Simulation summary

When SrCaHo2Sb2Se2 (I4/mmm) is calculated with DFT-r2SCAN (remark: 4f moments left out), the net magnetization is 0.0 μ_B/atom.